DFT results

Cs2Se (space group Pnma), (102) surface / DFT (r2SCAN) / E_surf 0.22 J m-2
Sn₄CuPd₂ (space group R3̄m) / DFT (PBEsol) / mean atomic volume 20.4 A^3/atom
PtSb on 3C-SiC(001) / r2SCAN with HSE06 band edges (remark: this method failed its lab check) / Φ_Bn 0.63 eV / Φ_Bp 1.59 eV
Hg₂Pt₃ (space group P3̄m1) / DFT (PBEsol) / density of electronic states g(E) within roughly 0.2 eV on either side of the Fermi level 0.670 states/eV per atom / isotropic shear modulus μ (Hill approximation) 34.60 GPa / Young's modulus E in the Hill approximation 97.89 GPa / elastic stiffness constant C11 229.6 GPa / elastic stiffness constant C12 153.5 GPa / elastic stiffness constant C13 173.0 GPa
LiMg₇ (space group P6̄m2) / DFT-LDA / calculated energy gap 0.00 eV
Bi12TiO20 (space group I23), (100) surface, ending in 2 O over 4 Bi, from the bulk band edges / DFT (r2SCAN) / valence band maximum below the vacuum level 5.64 eV
(011̄5)-oriented Ru₃Zr₂Sb₂ surface (space group R3m), outermost layer Zr, subsurface Ru and Sb, from the bulk band edges / DFT (r2SCAN) / valence band maximum below the vacuum level 3.31 eV
AlGdO₃ perovskite / DFT (r2SCAN) / thermal expansion coefficient along the a axis at 300 K 2.1 ppm/°C / b-axis CTE at 300 K 8.9 ppm/°C / linear thermal expansion coefficient along the c axis at 300 K 8.9 ppm/°C
Hf2RuPdP2 (space group I-42d) / PET-MAD-S 1.6 (machine-learned potential) / elastic stiffness constant C44 60.39 GPa / VRH Poisson's ratio 0.381 / longitudinal sound speed in the polycrystalline material 4.923 km s⁻¹ / aggregate shear-wave velocity V_S 2.158 km s⁻¹ / Debye temperature from elastic wave velocities 277.7 K
NH₄OCl (space group P2₁/c) / r2SCAN+rVV10 / O 2p orbital occupancy per atom 4.5 / mean energy of the filled oxygen 2p states measured from the valence band edge -3.80 eV
AlMn₂B₂ (space group P4/mbm) / DFT (r2SCAN) / principal EFG component V_zz at the Mn site -2.81 ×10²¹ V/m² / Mn-site field-gradient asymmetry parameter 0.85 / size of the Mn NMR quadrupolar coupling C_Q 22.4 MHz / highest ν_NQR(Mn) 6.07 MHz / principal EFG component V_zz at the Al site 0.07 ×10²¹ V/m² / Al-site field-gradient asymmetry parameter 0.00
Sn₂ZnSr₃ (space group Pnma), 119Sn Mössbauer spectroscopy / DFT (r2SCAN) / site-averaged isomer shift δ_IS (CaSnO₃ or SnO₂ reference) 1.89 mm/s
BiVS2 (space group P-1) / DFT (r2SCAN) / second-order elastic constant C44 8.0 GPa / second-order elastic constant C55 5.9 GPa / second-order elastic constant C66 27.8 GPa / second-order elastic constant C14 -3.6 GPa / second-order elastic constant C15 4.1 GPa / second-order elastic constant C16 0.0 GPa
double perovskite RuNiLa₂O₆ / r2SCAN+U / rms atomic displacement of lanthanum per Cartesian direction at 0 K 0.034 Å / rms atomic displacement of nickel per Cartesian direction at 0 K 0.039 Å / rms atomic displacement of ruthenium per Cartesian direction at 0 K 0.030 Å / rms atomic displacement of oxygen per Cartesian direction at 0 K 0.058 Å
Co₂CrMn₅Mo₄ (space group C2/m) / SevenNet-l3i5 (machine-learned potential) / formation energy from the elements 0.00 eV atom⁻¹
Zr2Nb2FeCo (space group P4212) / DFT (PBEsol) / mean atomic volume 16.3 A^3/atom
ZrCr₂S₄ (space group C2/m), spins alternating (001) planes / hybrid DFT (HSE06) / largest atomic spin magnetic moment 3.369 Bohr magnetons
Ag₂CaSiF₈ (space group P2/m) / hybrid DFT (HSE06) / calculated lowest direct bandgap 4.09 eV / calculated band gap with SOC 4.02 eV
Sn₂Ge₄Te₇ (space group R3̄m) / r2SCAN+rVV10 / mean ε2 over 800–2500 nm (interband only, no Drude term) 17
Ti₂PSe₂, two-dimensional structure, two layers, parallel, Se over Ti / DFT-LDA (remark: doubtful) / WF 5.58 eV
ordered AuInSe₁.₅S₀.₅ (space group C2) / r2SCAN and r2SCAN+rVV10 (remark: signs depend on the cell's orientation) / purely electronic Pockels coefficient r61 -2.96 pm/V / purely electronic Pockels coefficient r41 1.80 pm/V / purely electronic Pockels coefficient r12 -3.04 pm/V / purely electronic Pockels coefficient r63 1.87 pm/V / purely electronic Pockels coefficient r52 1.82 pm/V / purely electronic Pockels coefficient r43 1.54 pm/V
Sr3LaSb3 (space group Cc) / r2SCAN+rVV10 / second-order elastic constant C46 0.0 GPa
TaSrF₇ (space group P2₁/m), O substituting for F, site 4f at 0.19 0.08 0.64 / r2SCAN with HSE06 band edges / charge-state transition level (+2/+1) referenced to the VBM 1.62 eV / charge-state transition level (+2/+1) under the CBM 6.23 eV / charge-state transition level (+1/0) referenced to the VBM 1.62 eV / charge-state transition level (+1/0) under the CBM 6.23 eV / charge-state transition level (0/-1) referenced to the VBM 3.74 eV / charge-state transition level (0/-1) under the CBM 4.11 eV
Ni(110)/NiAl(110) / r2SCAN+rVV10 / interfacial work of separation 3.70 J m-2 / shortest film–substrate distance 2.30 Å / Φ(film) − Φ(substrate) -0.586 eV
TiSrO₃ (space group R3̄c) / DFT (r2SCAN) / in-plane (ab) hole effective mass 2.0 m_e / m_h* along c 2.0 m_e
HgCdS2 (space group R3m) / r2SCAN+rVV10 and r2SCAN / second-order elastic constant C11 87.9 GPa / second-order elastic constant C12 53.5 GPa / second-order elastic constant C13 47.5 GPa / second-order elastic constant C33 91.5 GPa / second-order elastic constant C44 12.3 GPa / second-order elastic constant C14 -6.8 GPa
CoZn₂CaTe₄ (space group P1̄) / DFT (r2SCAN) / volumetric mass density 5.41 g cm⁻³ / E_hull (compound itself excluded from the hull) 97 meV/atom / cohesive energy per atom 3.05 eV atom⁻¹
Zn₂Co₄MoHf (space group P4/mmm), double counting: fixed, bands: pbesol, kelvin: 600 / PBEsol+DMFT at 600 K with a fixed double counting / magnetic-ion share of the DMFT DOS at the gap edge where that share is smaller (0 if gapless or if a wide band sets the gap) 0.00 %
CdSrK₂Sb₂ (space group Pmc2₁) / r2SCAN+rVV10 and r2SCAN / Fröhlich α (electrons) 0.500 / electron-polaron binding energy E_b 8.6 meV / electron polaron effective mass 0.14 m_e / average energy of the polar longitudinal-optic modes 17 meV
chalcopyrite InLiSe₂ (space group I4̄2d) / DFT (PBEsol) (remark: without LO-TO splitting) / maximum zone-center phonon frequency (no LO-TO splitting) 351 cm-1
In₀.₁₈₇₅Ga₀.₈₁₂₅As₀.₂₅Sb₀.₇₅/In₀.₁₈₇₅Al₀.₇₅Ga₀.₀₆₂₅As₀.₁₈₇₅Sb₀.₈₁₂₅ heterojunction on GaSb(001) / HSE06 + spin-orbit coupling / electron barrier from the first layer into the second layer 0.804 eV / hole barrier from the first layer into the second layer 0.323 eV / calculated E_g(first layer) 0.313 eV / calculated E_g(second layer) 1.44 eV
Ni4Co4RhS8 (space group F-43m), double counting: fixed, bands: r2scan, kelvin: 600 / r2SCAN+DMFT at 600 K with a fixed double counting / magnetic-ion share of the DMFT DOS at the gap edge where that share is smaller (0 if gapless or if a wide band sets the gap) 0.00 %